DFT results

Au2AgSn in I-4m2, No. 119
functional: r²SCAN
volume of the conventional unit cell (Z = 2): 151.4 Å³